{"formula": "GaCo4La", "sg": "#187", "xc": "r2SCAN", "unscreened intraband plasma energy [eV]": 3.93, "lowest of the three principal unscreened plasma energies [eV]": 3.37, "first (lowest) plasmon energy [eV]": 13.77, "−ε_1/ε_2 at 633 nm": 0.28, "solar-weighted absorptance of an optically thick sample [%]": 37, "visible light transmittance of a 10 nm film [%]": 26}